Calculated properties

We ran r2SCAN on monoclinic strontium indium germanide (Sr8In2Ge) (C2/m) and found that its saturation magnetization is 0.052 T and its spin polarization at EF is 87 %. When monoclinic strontium calcium platinum oxide (Sr2CaPtO6) (P21/c) is calculated with r2SCAN, the saturation magnetization is 0.17 T and the spin polarization at EF is -100 %.